Computed values

With Stillinger-Weber (force field), we obtain for HgCd3S2Se2 (Pmm2) a unit cell volume (8 atoms) of 210.6 Å³ and a volume per atom of 26.32 Å³.